{"compound": "orthorhombic KScSn2O6", "space_group": "#38", "method": "DFT (LDA)", "unit-cell volume [Å³]": 254.8, "number of formula units Z": 2}
{"compound": "monoclinic K2ZnZrSe3S", "space_group": "#6", "method": "DFT-r2SCAN", "unit-cell volume (16 atoms) [Å³]": 413.4}
{"compound": "NiSn6Bi", "space_group": "C2/m", "method": "SevenNet-l3i5 (machine-learned potential)", "unit-cell volume (Z = 4) [Å³]": 940.5, "volume per atom [Å³]": 29.39}
{"compound": "ScMo2Cr", "space_group": "P2/m", "method": "DFT-PBEsol", "unit-cell volume [Å³]": 60.81, "number of formula units Z": 1, "volume per atom [Å³]": 15.20}
{"compound": "tetragonal CaB2C2", "space_group": "#140", "method": "DFT-r2SCAN", "unit-cell volume (20 atoms) [Å³]": 211.2}
{"compound": "Rh6GeSi", "space_group": "P4/mmm", "method": "PET-OMat-S (machine-learned potential)", "unit-cell volume [Å³]": 111.2, "number of formula units Z": 1}
{"compound": "hexagonal Lu2Fe3Co", "space_group": "#194", "method": "DFT-r2SCAN", "unit-cell volume (12 atoms) [Å³]": 186.7}
{"compound": "sudovikovite (platinum(IV) selenide)", "method": "r²SCAN+rVV10", "unit-cell volume [Å³]": 63.80, "number of formula units Z": 1, "volume per atom [Å³]": 21.27}
{"compound": "ZrVRu2", "space_group": "P4/mmm", "method": "DFT-r2SCAN", "unit-cell volume [Å³]": 61.79, "number of atoms in the cell": 4}
{"compound": "cubic MnRhCoSi", "space_group": "#216", "method": "OFR2", "unit-cell volume [Å³]": 191.9, "number of atoms in the cell": 16}
{"compound": "hexagonal YNiAs", "space_group": "#187", "method": "HISS", "unit-cell volume [Å³]": 53.87, "number of formula units Z": 1}
{"compound": "tetragonal HfPt", "space_group": "#129", "method": "SOGGA", "unit-cell volume [Å³]": 72.42, "number of atoms in the cell": 4}
{"compound": "cubic FeNi2Ge", "space_group": "#225", "method": "SevenNet-0 (machine-learned potential)", "unit-cell volume (Z = 4) [Å³]": 191.1}
{"compound": "monoclinic SrSe2", "space_group": "#15", "method": "DFT-r2SCAN", "unit-cell volume [Å³]": 352.7, "number of formula units Z": 4}
{"compound": "cubic In4P3As", "space_group": "#215", "method": "PET-OMAD-S (machine-learned potential)", "unit-cell volume (8 atoms) [Å³]": 208.7}
{"compound": "InGa5As6", "space_group": "P3m1", "method": "GFN1-xTB (tight binding)", "unit-cell volume (Z = 1) [Å³]": 290.2}
{"compound": "triclinic Na2YLiI5Br", "space_group": "#1", "method": "PET-OMat-S (machine-learned potential)", "unit-cell volume [Å³]": 385.6, "number of atoms in the cell": 10}
{"compound": "ZrN", "space_group": "P63/mmc", "method": "DFT-PBEsol", "unit-cell volume (4 atoms) [Å³]": 47.20}
{"compound": "MoVS3Se", "space_group": "Pm", "method": "rVV10", "unit-cell volume [Å³]": 227.1, "number of formula units Z": 2}
{"compound": "Cd2SSe", "space_group": "R3m", "method": "Stillinger-Weber (force field)", "unit-cell volume (hexagonal axes, 12 atoms) [Å³]": 314.8}
{"compound": "monoclinic La2RuSn2", "space_group": "#12", "method": "DFT-r2SCAN", "unit-cell volume (20 atoms) [Å³]": 549.8}
{"compound": "hexagonal tungsten dinitride", "space_group": "#181", "method": "DFT-r2SCAN", "unit-cell volume (Z = 3) [Å³]": 186.7}
{"compound": "Ti8Fe6IrPt", "space_group": "I4/mmm", "method": "HISS", "unit-cell volume [Å³]": 421.7, "number of formula units Z": 2}
{"compound": "tetragonal CoNiCu4", "space_group": "#123", "method": "EAM (force field)", "unit-cell volume [Å³]": 69.41, "number of atoms in the cell": 6}
{"compound": "rhombohedral Ir3Pt", "space_group": "#166", "method": "DFT-r2SCAN", "unit-cell volume (hexagonal axes, 12 atoms) [Å³]": 173.6}
{"compound": "orthoferrite TbFeO3", "method": "BLYP", "unit-cell volume [Å³]": 238.4, "number of formula units Z": 4, "volume per atom [Å³]": 11.92}
{"compound": "LaScH2ClI3", "space_group": "P3m1", "method": "MACE-MPA-0+D3(BJ) (machine-learned potential)", "unit-cell volume (Z = 2) [Å³]": 387.5}
{"compound": "monoclinic BaVP2O8", "space_group": "#15", "method": "PBE+U", "unit-cell volume (48 atoms) [Å³]": 679.7}
{"compound": "rhombohedral yttrium orthoscandate", "space_group": "#167", "method": "DFT-r2SCAN", "unit-cell volume (hexagonal axes, 30 atoms) [Å³]": 375.8}
{"compound": "Y4TeS2", "space_group": "Cmcm", "method": "r²SCAN+rVV10", "unit-cell volume [Å³]": 685.2, "number of formula units Z": 4}
{"compound": "orthorhombic TlBO3", "space_group": "#62", "method": "r²SCAN+rVV10", "unit-cell volume [Å³]": 214.6, "number of atoms in the cell": 20}
{"compound": "B1 indium(III) phosphide", "method": "CHGNet 0.3.0 (machine-learned potential)", "unit-cell volume [Å³]": 169.8, "number of atoms in the cell": 8}